formula, case, method, surface energy [J/m2]
Zr2AlN MAX phase, (10-11) facet, DFT (r2SCAN), 1.74